First-principles data

hexagonal NiPd in P-6m2 / PBE / unit-cell volume (2 atoms): 26.88 Å³ / volume per atom: 13.44 Å³
tetragonal HfInN2 in P4/mmm / PET-OMAD-S (machine-learned potential) / unit-cell volume (4 atoms): 48.74 Å³
tetragonal Pt3Ga in I4/mcm / r2SCAN / unit-cell volume: 239.5 Å³ / number of formula units Z: 4 / volume per atom: 14.97 Å³
triclinic C9H11ClN2O in P-1 / HSE06+D3 / unit-cell volume: 480.2 Å³ / number of atoms in the cell: 48
tetragonal Lu2Pd2Pb in P4/mbm / r2SCAN / unit-cell volume: 213.8 Å³ / number of atoms in the cell: 10 / volume per atom: 21.38 Å³
orthorhombic EuNpO3 in Pnma / r2SCAN+U / unit-cell volume (Z = 4): 313.0 Å³
tetragonal ScMn2AlAs in I4mm / PBEsol / unit-cell volume: 152.6 Å³ / number of formula units Z: 2
monoclinic BaAs2O6 in C2/c / SevenNet-0+D3(BJ) (machine-learned potential) / unit-cell volume (36 atoms): 516.2 Å³
rhombohedral Ni2Cu3 in R-3m / PBEsol / unit-cell volume (hexagonal axes, 15 atoms): 162.8 Å³
monoclinic Fr2Ca3I8 in C2/m / r2SCAN+rVV10 / unit-cell volume (26 atoms): 1304 Å³ / volume per atom: 50.16 Å³
trigonal Fe3BeSi2 in P-3m1 / r2SCAN / unit-cell volume (Z = 1): 58.56 Å³
HfZrO4 (hafnium zirconate) in P-4m2 / PBEsol / unit-cell volume (6 atoms): 65.80 Å³